DFT results

hafnium titanate (P2/c, no. 13), substitutional Al impurity at the Ti site (Al_Ti); DD-RSH-CAM; transition level above valence band (+1/0) 1.35 eV; transition level below conduction band (+1/0) 4.44 eV; transition level above valence band (0/-1) 1.71 eV; transition level below conduction band (0/-1) 4.08 eV
V3W gate electrode on a-HfO2; r2SCAN with HSE06 band edges (remark: a learned potential made the glass; doubtful); hole barrier 4.174 eV
Ba2Cd3Ge4Mg (C222, no. 21), +1% biaxial strain parallel to (001), zero out-of-plane strain; DFT-r2SCAN (remark: without LO-TO splitting); highest zone-center phonon 232 cm-1
C4Ta3Zr (Pm-3m, no. 221); DFT-r2SCAN; elastic constant (C11) 683 GPa; elastic constant (C12) 125 GPa; elastic constant (C44) 192 GPa
RbTe2O6 (Fd-3m); DFT-r2SCAN; volume 15.6 Å³/atom
HgZn3Te4 (I-42m), (001) surface; r2SCAN+rVV10; surface energy 0.51 J/m2
BaF7Ta (P2_1/c, no. 14); DFT-r2SCAN; electrons per atom (filled shells, Ba 5p) 5.9; band centre from the valence band top (filled shells, Ba 5p) -8.76 eV; electrons per atom (filled shells, Ta 5d) 2.0; band centre from the valence band top (filled shells, Ta 5d) -4.38 eV; electrons per atom (filled shells, F 2p) 5.6; band centre from the valence band top (filled shells, F 2p) -2.66 eV
Cs2CoNbS4 (P-1); r2SCAN+rVV10; magnetic moment 0.25 μB/atom